* InSnTe2 (space group R-3m, #166): DFT-LDA total spin moment 0.00 μB/formula unit
* Na3PaHf2Se6 (space group C2/m, #12): r2SCAN meta-GGA magnetic moment per formula unit 0.00 μB
* PrPd2Bi (space group Fm-3m, #225): r2SCAN meta-GGA (remark: 4f moments left out) net magnetic moment 0.00 μB/formula unit
* Pb4Ho3LuO14 (space group R-3m, #166): r2SCAN meta-GGA (remark: 4f moments left out) total magnetic moment per formula unit 0.00 μB
* La8Ge5S (space group I-4): r2SCAN meta-GGA (remark: the magnetic order is undecided) net magnetic moment 1.67 μB per formula unit
* CuHg (space group P4/nmm, #129): r2SCAN meta-GGA magnetic moment 0.00 μB per formula unit
* FeInGaO4 (space group R3m, #160): HSE06 hybrid DFT (remark: not the ground state) total magnetic moment 4.23 μB/formula unit
* UNiSb2 (space group P4/nmm, #129): r²SCAN+rVV10 total spin moment 0.00 μB per formula unit
* silver tetraiodomercurate(II) (space group I-42m, #121): r2SCAN meta-GGA total magnetic moment per formula unit 0.00 μB
* SrAg2CuF8 (space group I-4, #82): DFT (PBEsol) (remark: another spin order may be lower) net magnetic moment 0.96 μB per formula unit
* Ni4Sb3Te3 (space group Pm): r2SCAN meta-GGA magnetic moment per formula unit 0.00 μB
* VMnCAs (space group P-3m1): r2SCAN meta-GGA net moment per formula unit 0.00 μB
* ZnGaPS (space group R3m, #160): r²SCAN+rVV10 total magnetic moment 0.00 μB per formula unit
* KAg5Cd7 (space group Imm2, #44): r2SCAN meta-GGA net magnetic moment 0.00 μB/formula unit
* RhHfO2(BO3) (space group Pna21, #33): r2SCAN meta-GGA net magnetic moment 0.00 μB/formula unit
* Ag2AlBS4 (space group I-4, #82): r2SCAN meta-GGA total magnetic moment 0.00 μB per formula unit
* BaMoPO6 (space group P312, #149): WC (remark: another spin order may be lower) total magnetic moment 1.00 μB per formula unit
* zincochromite (zinc chromite): rVV10 (remark: in its own antiferromagnetic order) total spin moment 0.00 μB per formula unit
* SrMn2H6 (space group P6/mmm, #191): DFT (PBEsol) (remark: other calculations of this phase find no net moment) total spin moment 6.38 μB/formula unit
* LiCaNiF6 (space group C2/c, #15): r2SCAN meta-GGA (remark: the magnetic order is undecided) total magnetic moment per formula unit 0.00 μB
* CrPdAu2 (space group P4/mmm, #123): DFT-LDA (remark: other calculations of this phase find no net moment) magnetic moment 4.15 μB per formula unit
* PbNiO3 (space group R-3): r²SCAN+U net moment 0.00 μB/formula unit
* ReP2H8Br6 (space group Fm-3m, #225): r²SCAN+rVV10 net magnetic moment 0.00 μB/formula unit
* TlV3O8 (space group Pc, #7): r2SCAN meta-GGA total spin moment 0.00 μB/formula unit